Q: What does DFT-PBE give for CuPt-ordered Ga2PAs (R3m)?
A: The conventional cell volume (hexagonal axes) is 267.5 Å³ and the number of formula units Z is 3.

Q: What does DFT-HSE06 give for InZnAgMn (P4mm) (remark: doubtful: it relaxed to a cell whose proportions differ from the given one's by over 8%)?
A: The conventional cell volume is 71.54 Å³ and the number of formula units Z is 1.

Q: What does DFT-r2SCAN give for KCs5AsI3 (P2_1/m)?
A: The conventional cell volume is 4353 Å³, the number of formula units Z is 8 and the volume per atom is 54.41 Å³.

Task: estimate the rev-vdW-DF2 result for YOI (R-3m).
Answer: conventional cell volume (hexagonal axes) 421.0 Å³, number of formula units Z 6 and volume per atom 23.39 Å³

Task: estimate the DFT-PBEsol result for ordered SnSe0.5Te0.5 (R-3m).
Answer: conventional cell volume (hexagonal axes) 341.1 Å³, number of atoms in the cell 12 and volume per atom 28.43 Å³

Task: estimate the MACE-MPA-0 (machine-learned potential) result for AlNb2Mo (Immm).
Answer: conventional cell volume (Z = 2) 134.6 Å³

Q: What does revTPSS give for ReTaB (Pmma)?
A: The conventional cell volume is 221.4 Å³, the number of atoms in the cell is 18 and the volume per atom is 12.30 Å³.

Task: estimate the SevenNet-l3i5 (machine-learned potential) result for SmLiTe2 (R-3m).
Answer: conventional cell volume (hexagonal axes) 354.8 Å³ and number of atoms in the cell 12

Q: What does DFT-r2SCAN give for Pb4ZnSSe4 (Imm2)?
A: The conventional cell volume is 540.2 Å³ and the number of formula units Z is 2.

Q: What does DFT-PBEsol give for Ga2AlZn2AuY3 (Amm2)?
A: The conventional cell volume (Z = 2) is 351.6 Å³ and the volume per atom is 19.53 Å³.

Q: What does SevenNet-0 (machine-learned potential) give for ordered In0.25Ga0.25Al0.5N (Cm)?
A: The conventional cell volume (16 atoms) is 195.8 Å³ and the volume per atom is 12.24 Å³.

Q: What does DFT-r2SCAN give for Zr4BaSi2 (P4_2/mnm)?
A: The conventional cell volume (14 atoms) is 339.1 Å³ and the volume per atom is 24.22 Å³.

Q: What does DFT-HSE06 give for WC-type osmium monoboride?
A: The conventional cell volume is 20.34 Å³ and the number of formula units Z is 1.

Task: estimate the DFT-r2SCAN result for VTi8Ge2 (C2/m).
Answer: conventional cell volume 367.0 Å³, number of formula units Z 2 and volume per atom 16.68 Å³

Q: What does DFT (LDA) give for lead(II) titanate (R3m)?
A: The conventional cell volume (hexagonal axes) is 179.3 Å³, the number of atoms in the cell is 15 and the volume per atom is 11.95 Å³.

Task: estimate the DFT-r2SCAN result for SnCdCu2S3Se (Cc).
Answer: conventional cell volume (Z = 4) 709.1 Å³

Q: What does DFT-r2SCAN give for GaSiCN (P3m1)?
A: The conventional cell volume (Z = 1) is 43.12 Å³ and the volume per atom is 10.78 Å³.

Task: estimate the PET-OMat-S (machine-learned potential) result for Au8Rh (I4/mmm).
Answer: conventional cell volume (Z = 2) 314.7 Å³

Task: estimate the DFT (LDA) result for IrPtCu (P4/nmm).
Answer: conventional cell volume 79.08 Å³, number of formula units Z 2 and volume per atom 13.18 Å³

Task: estimate the DFT-r2SCAN result for chalcopyrite copper gallium ditelluride (I-42d).
Answer: conventional cell volume (Z = 4) 437.0 Å³

Task: estimate the DFT-PBE result for AuAg (Pm-3m).
Answer: conventional cell volume 36.04 Å³ and number of formula units Z 1

Q: What does DFT-r2SCAN give for TiMoN2 (P312)?
A: The conventional cell volume (12 atoms) is 117.5 Å³ and the volume per atom is 9.790 Å³.

Task: estimate the DFT-r2SCAN result for Ba4HfO6 (R-3c).
Answer: conventional cell volume (hexagonal axes, 66 atoms) 1207 Å³ and volume per atom 18.29 Å³

Task: estimate the DFT-r2SCAN result for Cu3BaO4 (Cmmm).
Answer: conventional cell volume (Z = 2) 239.0 Å³ and volume per atom 14.94 Å³

Q: What does DFT-r2SCAN give for Ac3CaP2Te2 (R-3m)?
A: The conventional cell volume (hexagonal axes) is 794.9 Å³ and the number of atoms in the cell is 24.

Task: estimate the DFT-r2SCAN result for Ga2Pt4HfY (P-6m2).
Answer: conventional cell volume 142.9 Å³ and number of formula units Z 1

Task: estimate the PBE+U result for delafossite AgInO2 (R-3m).
Answer: conventional cell volume (hexagonal axes) 186.3 Å³ and number of atoms in the cell 12

Q: What does r²SCAN+rVV10 give for Ta2VCo2Mo (C2/m)?
A: The conventional cell volume is 167.8 Å³ and the number of atoms in the cell is 12.

Q: What does DFT-r2SCAN give for TaRu3 (P63/mmc)?
A: The conventional cell volume (Z = 2) is 116.2 Å³ and the volume per atom is 14.53 Å³.

Task: estimate the DFT-r2SCAN result for Sn4Mn4Ca3Na (P4mm).
Answer: conventional cell volume (Z = 1) 299.9 Å³

Q: What does r²SCAN+rVV10 give for Pb8PtO8 (P-4m2)?
A: The conventional cell volume (Z = 1) is 379.3 Å³.

Q: What does r²SCAN+D3(BJ) give for PdTa2S6 (C2/m)?
A: The conventional cell volume is 348.7 Å³ and the number of atoms in the cell is 18.